Calculated properties

compound; space group; theory; square root of the per-axis mean-square displacement (MSD) of K at 0 K [angstrom]; square root of the per-axis mean-square displacement (MSD) of Cu at 0 K [angstrom]; square root of the per-axis mean-square displacement (MSD) of Nb at 0 K [angstrom]; square root of the per-axis mean-square displacement (MSD) of S at 0 K [angstrom]
K2CuNbS4; Fddd; r2SCAN+rVV10; 0.070; 0.054; 0.040; 0.060